- cubic ZnSiO3 in Pm-3m, no. 221: MS-PBEl unit cell volume (5 atoms) 43.83 Å³
- tetragonal Ti2IrSi2 in P4/mbm, no. 127: PBEsol unit-cell volume 143.7 Å³, number of atoms in the cell 10
- trigonal Ba2SrSn3O9 in P-3m1, no. 164: PBE unit cell volume (Z = 1) 216.5 Å³
- cubic Hf4GaO8 in F-43m, no. 216: SevenNet-0 (machine-learned potential) unit-cell volume (Z = 4) 826.6 Å³
- tetragonal W2Ir4CuNi in P4/nmm, no. 129: PBEsol unit cell volume 219.4 Å³, number of atoms in the cell 16
- RbLiMgO2 in C2/m: PBEsol conventional cell volume (20 atoms) 275.7 Å³
- hexagonal CaCuAl in P-62m, no. 189: HISS unit cell volume 183.6 Å³, number of formula units Z 3
- tetragonal AlIn in P4/mmm, no. 123: PBE conventional cell volume 44.49 Å³, number of formula units Z 1, volume per atom 22.25 Å³
- rhombohedral Sb4Te3 in R-3m, no. 166: rev-vdW-DF2 volume of the unit cell (hexagonal axes, 21 atoms) 679.1 Å³
- hexagonal SrZnGa4 in P6/mmm, no. 191: HISS volume of the unit cell 124.5 Å³, number of atoms in the cell 6
- tetragonal Li2BaGeS4 in I-42m, no. 121: PBE0 unit-cell volume (Z = 2) 359.7 Å³
- tetragonal Sr3NiN2O in P4/mmm, no. 123: r2SCAN (remark: not the ground state) volume of the unit cell 125.8 Å³, number of formula units Z 1